Within r²SCAN shifted to the HSE06 gap, TlGaGeF<sub>6</sub> (space group C2) is found to have a long-wavelength index of refraction of 1.60, a high-frequency relative permittivity of 2.57, an index of refraction at 589 nm of 1.63, a long-wavelength birefringence of 0.025, a refractive-index anisotropy at 589 nm of 0.027 and an Abbe coefficient of 35.
BiZnF5 (space group P21/c) was studied in r²SCAN shifted to the HSE06 gap with spin–orbit coupling, where its long-wavelength index of refraction equals 1.67, its high-frequency relative permittivity equals 2.77, its index of refraction at 589 nm equals 1.69, its long-wavelength birefringence equals 0.042, its refractive-index anisotropy at 589 nm equals 0.046 and its Abbe coefficient equals 40.
C<sub>6</sub>H<sub>12</sub>O<sub>6</sub> (space group P2<sub>1</sub>) was studied in r²SCAN+rVV10 shifted to the HSE06 gap, where its long-wavelength index of refraction equals 1.59, its high-frequency relative permittivity equals 2.52, its index of refraction at 589 nm equals 1.60, its long-wavelength birefringence equals 0.020, its refractive-index anisotropy at 589 nm equals 0.021 and its Abbe coefficient equals 82.
Na<sub>4</sub>Ge<sub>2</sub>Se<sub>5</sub> (space group P-1) was studied in r²SCAN+rVV10 shifted to the HSE06 gap, where its long-wavelength index of refraction equals 2.35, its high-frequency relative permittivity equals 5.51, its index of refraction at 589 nm equals 2.54, its long-wavelength birefringence equals 0.193, its refractive-index anisotropy at 589 nm equals 0.221 and its Abbe coefficient equals 7.3.
KAcTe<sub>2</sub> (space group R-3m) was studied in r²SCAN shifted to the HSE06 gap with spin–orbit coupling, where its long-wavelength index of refraction equals 2.34, its high-frequency relative permittivity equals 5.46, its index of refraction at 589 nm equals 2.56, its long-wavelength birefringence equals 0.120, its refractive-index anisotropy at 589 nm equals 0.188 and its absorption threshold for vertical transitions at α = 1 μm⁻¹ equals 2.70 eV.
GdAgSeS (space group P2<sub>1</sub>) was studied in r²SCAN shifted to the HSE06 gap, where its long-wavelength index of refraction equals 2.68, its high-frequency relative permittivity equals 7.20, its index of refraction at 589 nm equals 2.98, its long-wavelength birefringence equals 0.090, its refractive-index anisotropy at 589 nm equals 0.085 and its absorption threshold for vertical transitions at α = 1 μm⁻¹ equals 2.46 eV.
Within r²SCAN shifted to the HSE06 gap, Rb2Pd3S4 (space group Fddd) is found to have a long-wavelength index of refraction of 2.50, a high-frequency relative permittivity of 6.23, an index of refraction at 589 nm of 2.84, a long-wavelength birefringence of 0.012, a refractive-index anisotropy at 589 nm of 0.187 and an absorption threshold for vertical transitions at α = 1 μm⁻¹ of 2.42 eV.
Within r²SCAN+rVV10 shifted to the HSE06 gap, K<sub>4</sub>SnSiS<sub>6</sub> (space group P1) is found to have a long-wavelength index of refraction of 1.96, a high-frequency relative permittivity of 3.83, an index of refraction at 589 nm of 2.02, a long-wavelength birefringence of 0.116, a refractive-index anisotropy at 589 nm of 0.136 and an Abbe coefficient of 20.
Within r²SCAN+rVV10 shifted to the HSE06 gap, SrPtH<sub>2</sub>Cl<sub>8</sub> (space group P-1) is found to have a long-wavelength index of refraction of 1.89, a high-frequency relative permittivity of 3.56, an index of refraction at 589 nm of 1.95, a long-wavelength birefringence of 0.095, a refractive-index anisotropy at 589 nm of 0.096 and an Abbe coefficient of 16.
Within r²SCAN shifted to the HSE06 gap, Rb3Na2CeF9 (space group #164) is found to have a long-wavelength index of refraction of 1.46, a high-frequency relative permittivity of 2.12, an index of refraction at 589 nm of 1.47, a long-wavelength birefringence of 0.019, a refractive-index anisotropy at 589 nm of 0.022 and an Abbe coefficient of 50.
Li<sub>2</sub>LaIrH<sub>8</sub> (space group P-3) was studied in r²SCAN shifted to the HSE06 gap, where its long-wavelength index of refraction equals 2.23, its high-frequency relative permittivity equals 4.97, its index of refraction at 589 nm equals 2.34, its long-wavelength birefringence equals 0.085, its refractive-index anisotropy at 589 nm equals 0.075 and its Abbe coefficient equals 14.
NaIn<sub>2</sub>PuI<sub>6</sub> (space group R3) was studied in r²SCAN+rVV10 shifted to the HSE06 gap, where its long-wavelength index of refraction equals 2.08, its high-frequency relative permittivity equals 4.34, its index of refraction at 589 nm equals 2.19, its long-wavelength birefringence equals 0.052, its refractive-index anisotropy at 589 nm equals 0.078 and its absorption threshold for vertical transitions at α = 1 μm⁻¹ equals 2.38 eV.
PdRuF<sub>6</sub> (space group P-31c) was studied in r²SCAN shifted to the HSE06 gap, where its long-wavelength index of refraction equals 2.05, its high-frequency relative permittivity equals 4.19, its index of refraction at 589 nm equals 2.34, its long-wavelength birefringence equals 0.190, its refractive-index anisotropy at 589 nm equals 0.420 and its absorption threshold for vertical transitions at α = 1 μm⁻¹ equals 2.36 eV.
RuTa<sub>2</sub>O<sub>7</sub>F (space group Cmmm) was studied in r²SCAN shifted to the HSE06 gap, where its long-wavelength index of refraction equals 2.60, its high-frequency relative permittivity equals 6.74, its index of refraction at 589 nm equals 3.09, its long-wavelength birefringence equals 0.960, its refractive-index anisotropy at 589 nm equals 1.835 and its absorption threshold for vertical transitions at α = 1 μm⁻¹ equals 2.52 eV.
Within r²SCAN+rVV10 shifted to the HSE06 gap, NaPbBiO<sub>3</sub> (space group P2<sub>1</sub>/m) is found to have a long-wavelength index of refraction of 2.28, a high-frequency relative permittivity of 5.21, an index of refraction at 589 nm of 2.41, a long-wavelength birefringence of 0.189, a refractive-index anisotropy at 589 nm of 0.234 and an Abbe coefficient of 13.
CsLiCl<sub>2</sub>F<sub>8</sub> (space group C2/m) was studied in r²SCAN shifted to the HSE06 gap, where its long-wavelength index of refraction equals 1.65, its high-frequency relative permittivity equals 2.73, its index of refraction at 589 nm equals 1.68, its long-wavelength birefringence equals 0.422, its refractive-index anisotropy at 589 nm equals 0.458 and its Abbe coefficient equals 32.
Within r²SCAN+U shifted to the HSE06 gap, Co1 O6 Sr2 W1 (space group #12) is found to have a long-wavelength index of refraction of 2.15, a high-frequency relative permittivity of 4.61, an index of refraction at 589 nm of 2.23, a long-wavelength birefringence of 0.012, a refractive-index anisotropy at 589 nm of 0.014 and an Abbe coefficient of 19.
Within r²SCAN+U shifted to the HSE06 gap, Na3UI2Br6 (space group #12) is found to have a long-wavelength index of refraction of 2.02, a high-frequency relative permittivity of 4.10, an index of refraction at 589 nm of 1.92, a long-wavelength birefringence of 0.120, a refractive-index anisotropy at 589 nm of 0.825 and an absorption threshold for vertical transitions at α = 1 μm⁻¹ of 1.61 eV.
LiCuNiF<sub>6</sub> (space group P4<sub>2</sub>nm) was studied in r²SCAN+U shifted to the HSE06 gap, where its long-wavelength index of refraction equals 1.83, its high-frequency relative permittivity equals 3.36, its index of refraction at 589 nm equals 2.06, its long-wavelength birefringence equals 0.017, its refractive-index anisotropy at 589 nm equals 0.094 and its absorption threshold for vertical transitions at α = 1 μm⁻¹ equals 2.63 eV.
Within r²SCAN+rVV10 shifted to the HSE06 gap, K4Y3NpS8 (space group R-3m) is found to have a long-wavelength index of refraction of 2.19, a high-frequency relative permittivity of 4.80, an index of refraction at 589 nm of 2.43, a long-wavelength birefringence of 0.191, a refractive-index anisotropy at 589 nm of 0.426 and an absorption threshold for vertical transitions at α = 1 μm⁻¹ of 1.91 eV.
Within r²SCAN+rVV10 shifted to the HSE06 gap, Na<sub>2</sub>TlBiBr<sub>6</sub> (space group R3) is found to have a long-wavelength index of refraction of 2.03, a high-frequency relative permittivity of 4.13, an index of refraction at 589 nm of 2.13, a long-wavelength birefringence of 0.007, a refractive-index anisotropy at 589 nm of 0.007 and an Abbe coefficient of 14.
Ag<sub>5</sub>GeO<sub>4</sub> (space group P2<sub>1</sub>/c) was studied in r²SCAN shifted to the HSE06 gap, where its long-wavelength index of refraction equals 2.57, its high-frequency relative permittivity equals 6.61, its index of refraction at 589 nm equals 3.15, its long-wavelength birefringence equals 0.106, its refractive-index anisotropy at 589 nm equals 0.458 and its absorption threshold for vertical transitions at α = 1 μm⁻¹ equals 2.01 eV.
Within r²SCAN+rVV10 shifted to the HSE06 gap, KAg5Cl8 (space group P-1) is found to have a long-wavelength index of refraction of 4.14, a high-frequency relative permittivity of 17.1, an index of refraction at 589 nm of 1.21, a long-wavelength birefringence of 2.568, a refractive-index anisotropy at 589 nm of 1.345 and an absorption threshold for vertical transitions at α = 1 μm⁻¹ of 0.61 eV.
Within r²SCAN+rVV10 shifted to the HSE06 gap, LaIn<sub>2</sub>GaBr<sub>6</sub> (space group R3) is found to have a long-wavelength index of refraction of 2.09, a high-frequency relative permittivity of 4.38, an index of refraction at 589 nm of 2.19, a long-wavelength birefringence of 0.055, a refractive-index anisotropy at 589 nm of 0.062 and an Abbe coefficient of 14.